HfZrO₄ [Pc, monoclinic], Ta_Hf–Sc_Hf, an ordered alloy by HSE06 (remark: some electrons of Sc_Hf–Ta_Hf(-5) may be the host's own; shallow levels aren't counted) -> most negative stable charge state -5 e
cubic Y₂O₃ [Ia-3, cubic], N_O–Ca_Y by HSE06 (remark: shallow levels aren't counted) -> most negative stable charge state -2 e
InP, V_P–Se_P by HSE06 (remark: the host may rearrange around Se_P–v_P(0); shallow levels aren't counted) -> most negative stable charge state 0 e
beta-Ga₂O₃ [C2/m, monoclinic], N_O–C_O by HSE06 (remark: shallow levels aren't counted) -> most negative stable charge state -1 e
monoclinic HfO₂ [P2₁/c, monoclinic], Fᵢ–N_O by HSE06 (remark: N_O–F_i can rearrange into a lower defect; shallow levels aren't counted) -> most negative stable charge state -2 e
β-Si3N4 [P63/m], P on Si's site by HSE06 (remark: some electrons of P_Si(-3) may be the host's own; shallow levels aren't counted) -> most negative stable charge state -3 e
h-BN, B_N–Al_B by HSE06 (remark: shallow levels aren't counted) -> most negative stable charge state -2 e
hexagonal La2O3 [P-3m1], N on O's site next to interstitial H by HSE06 (remark: shallow levels aren't counted) -> most negative stable charge state -2 e
cubic In₂O₃, V_In–Mg_In by HSE06 (remark: Mg_In–v_In(-4) may not be converged; shallow levels aren't counted) -> most negative stable charge state -4 e
Cu2O [Pn-3m], Cl on O's site next to N on O's site by HSE06 (remark: Cl_O–N_O(-1) has rearranged away from the named sites; Cl_O–N_O can rearrange into a lower defect; shallow levels aren't counted) -> most negative stable charge state -1 e
monoclinic ZrO₂ [P2₁/c, monoclinic], Si_Zr by HSE06 (remark: some electrons of Si_Zr(-2) may be the host's own; shallow levels aren't counted) -> most negative stable charge state -2 e
hafnon (HfSiO₄), V_Si by HSE06 (remark: v_Si(-4) may not be converged; v_Si can rearrange into a lower defect; shallow levels aren't counted) -> most negative stable charge state -4 e